Calculated properties

According to DFT (PBE), CrSe (P63mc) has a unit cell volume of 97.93 Å³ and a number of atoms in the cell of 4.
At the r²SCAN+rVV10 level, S4SiSr2 (P21/m) shows a unit cell volume of 337.7 Å³ and a number of formula units Z of 2.
At the DFT (PBEsol) level, HLi2PS4 (P1) shows a conventional cell volume (Z = 1) of 144.5 Å³.
At the DFT (r2SCAN) level, ZrCu2Cd intermetallic (Fm-3m) shows a unit cell volume of 256.0 Å³, a number of formula units Z of 4 and a volume per atom of 16.00 Å³.
According to DFT (PBEsol), wurtzite indium antimonide (P63mc) has a volume of the unit cell of 138.6 Å³ and a number of formula units Z of 2.
At the DFT (r2SCAN) level, Rb3Mo2I9 (R3m) shows a unit cell volume (hexagonal axes) of 1754 Å³, a number of formula units Z of 3 and a volume per atom of 41.77 Å³.
At the MACE-MPA-0 (machine-learned potential) level, Sc3ZrAu2 intermetallic (P4/mmm) shows a unit cell volume (6 atoms) of 125.6 Å³ and a volume per atom of 20.93 Å³.
According to PET-OMat-S (machine-learned potential), BaSrGa4 intermetallic (P6/mmm) has a unit cell volume of 167.7 Å³, a number of formula units Z of 1 and a volume per atom of 27.95 Å³.
According to DFT (PBE), thallium silver aluminum hydride (Tl4AgAlH8) (Cmmm) has a unit cell volume (28 atoms) of 515.4 Å³ and a volume per atom of 18.41 Å³.
According to DFT (r2SCAN), Cu7Ag intermetallic (Pmmm) has a cell volume of 97.76 Å³, a number of formula units Z of 1 and a volume per atom of 12.22 Å³.
According to DFT (r2SCAN), tetragonal Mo5Si3 (I4/mcm) has a cell volume V of 455.0 Å³ and a number of formula units Z of 4.
According to hybrid DFT (HSE06), Cs3NbSe2Te2 (Fmm2) has a conventional cell volume (32 atoms) of 1480 Å³ and a volume per atom of 46.25 Å³.
At the DFT (PBEsol) level, ordered Sn0.5Si0.5Pb4 (Cm) shows a volume of the conventional unit cell of 761.1 Å³ and a number of atoms in the cell of 20.
According to DFT (r2SCAN), scandium nickel aluminum germanide (Sc2Ni4AlGe3) (P-4m2) has a volume of the unit cell (Z = 1) of 146.9 Å³.
At the DFT (r2SCAN) level, chalcopyrite BCuSe2 (I-42d) shows a conventional cell volume of 270.6 Å³, a number of atoms in the cell of 16 and a volume per atom of 16.91 Å³.
According to r²SCAN+rVV10, Cs2Po2Pt (Cmc21) has a volume of the conventional unit cell of 1623 Å³ and a number of formula units Z of 8.
At the MACE-MPA-0 (machine-learned potential) level, Ni2Pt2Ru2TaTi (Cmmm) shows a volume of the conventional unit cell (16 atoms) of 226.2 Å³ and a volume per atom of 14.14 Å³.
According to r²SCAN+SOC, Ag6TeSe6 (R-3m) has a volume of the unit cell (hexagonal axes) of 944.3 Å³ and a number of atoms in the cell of 39.
At the DFT (r2SCAN) level, ZrNiCuAl (F-43m) shows a cell volume V of 231.4 Å³, a number of atoms in the cell of 16 and a volume per atom of 14.46 Å³.
According to PET-OMAD-S (machine-learned potential), PtAl3 (Pmmn) has a cell volume of 124.2 Å³ and a number of atoms in the cell of 8.
At the vdW-DF2 level, Nb4C2SeSTe2 (Cm) shows a conventional cell volume of 402.8 Å³ and a number of atoms in the cell of 20.
According to PET-OMAD-S (machine-learned potential), CSi3 (R3m) has a conventional cell volume (hexagonal axes) of 174.4 Å³ and a number of atoms in the cell of 12.
At the DFT (PBE) level, CoFeP6Si6 (P21) shows a unit cell volume (28 atoms) of 436.5 Å³.
At the SevenNet-l3i5 (machine-learned potential) level, Pt2Cu7 intermetallic (P-31m) shows a unit cell volume of 115.1 Å³, a number of formula units Z of 1 and a volume per atom of 12.79 Å³.